DFT (r2SCAN) predicts that CaPdVO₅ (P1̄, triclinic) has a heat capacity at constant volume (50 K) of 24.0 J/(mol K), a heat capacity at constant volume (100 K) of 68.8 J/(mol K), a heat capacity at constant volume (200 K) of 123.2 J/(mol K), a heat capacity at constant volume (298 K) of 151.2 J/(mol K), a heat capacity at constant volume (600 K) of 183.2 J/(mol K) and a heat capacity at constant volume (1000 K) of 193.6 J/(mol K).
r²SCAN+rVV10 predicts that amorphous Ga-Se-S-Sb (29 at.% Se, 24 at.% S and 18 at.% Sb, balance Ga) (remark: a learned potential made the glass) has a vibrational entropy (300 K) of 4.43 k_B per atom and a zero point energy E_ZP of 31.0 meV/atom.
DFT (r2SCAN) predicts that SrGe4O9 (P321) has a heat capacity at constant volume (50 K) of 43 J/(mol K), a heat capacity at constant volume (100 K) of 106 J/(mol K), a heat capacity at constant volume (200 K) of 195 J/(mol K), a heat capacity at constant volume (298 K) of 249 J/(mol K), a heat capacity at constant volume (600 K) of 315 J/(mol K) and a heat capacity at constant volume (1000 K) of 336 J/(mol K).
DFT (r2SCAN) gives Y2Co3Al (P63/mmc) an energy above the convex hull of 37 meV/atom, an E_coh per atom of 4.56 eV per atom, a N(E_F) of 0.59 per eV per atom, a bare electronic specific heat coefficient γ of 8.34 mJ/(mol K²) and a crystal density of 6.30 g/cm³.
DFT (r2SCAN) predicts that CmNiPb (Pnma, orthorhombic) has an energy above the convex hull of 30 meV/atom, an E_coh per atom of 4.13 eV per atom, a N(E_F) of 0.61 per eV per atom, a bare electronic specific heat coefficient γ of 1.73 ×10⁻⁴ k_B/K per atom, a crystal density of 12.98 g/cm³ and a M_tot of 0.00 μB per formula unit.
DFT (r2SCAN) gives Zr3Fe2 (P4/mmm) an energy above the convex hull of 112 meV/atom, an E_coh per atom of 5.29 eV per atom, a N(E_F) of 0.78 per eV per atom, a bare electronic specific heat coefficient γ of 9.25 mJ/(mol K²) and a crystal density of 7.26 g/cm³.
DFT (r2SCAN) gives Ba₂Ir₂In (C2/c, monoclinic) an energy above the convex hull of 80 meV/atom, an E_coh per atom of 4.51 eV per atom, a N(E_F) of 0.47 per eV per atom, a bare electronic specific heat coefficient γ of 5.55 mJ/(mol K²), a crystal density of 9.45 g/cm³ and a formation enthalpy with spin-orbit coupling of -0.351 eV per atom.
r²SCAN+rVV10 predicts that amorphous Ge47Te36Se17 (remark: a learned potential made the glass) has a vibrational entropy (300 K) of 5.28 k_B per atom and a zero point energy E_ZP of 22.7 meV/atom.
r²SCAN+rVV10 gives amorphous ITO (In:Sn = 66:34) (remark: a learned potential made the glass) a vibrational entropy (300 K) of 2.60 k_B per atom and a zero point energy E_ZP of 63.1 meV/atom.
PBEsol+DMFT predicts that CrWPt₂ (C2/m, monoclinic) has a Sommerfeld parameter γ of 36.084 mJ/(mol K²).
r²SCAN+rVV10 predicts that PuSbOSe₂ (P4/nmm, tetragonal) has an energy above the convex hull of 6 meV/atom, an E_coh per atom of 4.63 eV per atom, a N(E_F) of 0.60 per eV per atom, a bare electronic specific heat coefficient γ of 7.05 mJ/(mol K²), a crystal density of 8.03 g/cm³ and a formation enthalpy with spin-orbit coupling of -1.680 eV per atom.
DFT (r2SCAN) gives Ra2Ag5AmS6 (C2/m) an energy above the convex hull of 0.0 meV/atom, an E_coh per atom of 3.79 eV per atom, a N(E_F) of 0.15 per eV per atom, a bare electronic specific heat coefficient γ of 4.8 mJ/(mol K²), a crystal density of 6.98 g/cm³ and a formation enthalpy with spin-orbit coupling of -1.137 eV per atom.
DFT (r2SCAN) predicts that ScPdIn₂ (Cmcm, orthorhombic) has an energy above the convex hull of 38 meV/atom, an E_coh per atom of 3.87 eV per atom, a N(E_F) of 0.41 per eV per atom, a bare electronic specific heat coefficient γ of 3.84 mJ/(mol K²) and a crystal density of 7.70 g/cm³.
DFT (r2SCAN) gives ZrTi₂Co₃ (P4/mmm, tetragonal) an energy above the convex hull of 24 meV/atom, an E_coh per atom of 5.23 eV per atom, a N(E_F) of 0.54 per eV per atom, a bare electronic specific heat coefficient γ of 7.68 mJ/(mol K²) and a crystal density of 7.02 g/cm³.
PBEsol+DMFT gives 1T-niobium disulfide (NbS2) a Sommerfeld parameter γ of 5.253 mJ/(mol K²). In experiments on NbS2 (2H, P63/mmc), the Sommerfeld coefficient is 18 mJ/(mol K²) (approximate value).
r²SCAN+rVV10 predicts that CuC₄N₂H₄Cl₂ (C2/m, monoclinic) has a heat capacity at constant volume (50 K) of 36 J/(mol K), a heat capacity at constant volume (100 K) of 79 J/(mol K), a heat capacity at constant volume (200 K) of 124 J/(mol K), a heat capacity at constant volume (298 K) of 155 J/(mol K), a heat capacity at constant volume (600 K) of 224 J/(mol K) and a heat capacity at constant volume (1000 K) of 268 J/(mol K).